ZrV3C (Pnma) by r2SCAN -> total magnetic moment per formula unit 0.00 μB